{"formula": "film of TiN(100) on Ba2TiO4(001)", "xc": "r2SCAN+rVV10", "remark": "this method failed a lab check: work of separation", "work of separation [J/m²]": 0.692}
{"formula": "ordered Hf0.25Zr0.75Fe", "sg": "P4/mmm, No. 123", "xc": "DFT (r2SCAN)", "Neel temperature [K]": 552, "mean field temperature [K]": 657, "Curie Weiss temperature [K]": 325, "magnon bandwidth [meV]": 367, "slowest magnon speed [km/s]": 40}
{"formula": "film of Na2Se(111) on CdCN2(11-20)", "xc": "r2SCAN+rVV10", "work of separation [J/m²]": 0.493, "shortest distance across [Å]": 2.36, "interface dipole [eV]": -0.878}
{"formula": "CoGaSn2Te", "sg": "P4/mmm", "xc": "DFT (r2SCAN)", "field gradient Vzz (Co) [×10²¹ V/m²]": -4.73, "field gradient's asymmetry (Co)": 0.00, "quadrupole coupling size (Co) [MHz]": 48.1, "highest NQR line (Co) [MHz]": 10.3, "field gradient Vzz (Ga) [×10²¹ V/m²]": -25.1, "field gradient's asymmetry (Ga)": 0.00}